Te2SO7 (Pmn21), H interstitial defect; DFT-HSE06; transition level above valence band (+1/-1): 3.43 eV; transition level below conduction band (+1/-1): 1.53 eV
h-BN (P63/mmc), interstitial Ti; r²SCAN+rVV10 with HSE06 band edges; transition level above valence band (+2/+1): 1.45 eV; transition level below conduction band (+2/+1): 4.07 eV; transition level above valence band (+1/0): 3.86 eV; transition level below conduction band (+1/0): 1.66 eV; transition level above valence band (0/-1): 4.71 eV; transition level below conduction band (0/-1): 0.80 eV
MgHgSe2 (P-4m2), Al dopant on a Mg site; DFT-HSE06; transition level above valence band (+1/0): 1.50 eV; transition level below conduction band (+1/0): 0.01 eV
beta-Si3N4, Si monovacancy; DFT-HSE06 (remark: v_Si(-4) may not be converged; v_Si can rearrange into a lower defect); transition level above valence band (-3/-4): 3.39 eV; transition level below conduction band (-3/-4): 2.39 eV
8H-SiC (P63mc), interstitial C; DFT-HSE06; transition level above valence band (+2/+1): 1.00 eV; transition level below conduction band (+2/+1): 1.66 eV
olivine Mg2GeO4, Ge monovacancy; DFT-HSE06 (remark: further charges may be stable); transition level above valence band (+2/+1): 1.31 eV; transition level below conduction band (+2/+1): 4.16 eV
α-Li5AlO4, O monovacancy, 8c (0.23, 0.24, 0.75); DD-RSH-CAM (remark: further charges may be stable); transition level above valence band (+2/+1): 4.34 eV; transition level below conduction band (+2/+1): 4.78 eV; transition level above valence band (+1/0): 5.38 eV; transition level below conduction band (+1/0): 3.74 eV
PdSO4 (C2/c), Cl dopant on an O site, at (0.01, 0.22, 0.09), Wyckoff 8f; DFT-HSE06; transition level above valence band (+1/0): 1.86 eV; transition level below conduction band (+1/0): 1.30 eV; transition level above valence band (0/-1): 2.16 eV; transition level below conduction band (0/-1): 0.99 eV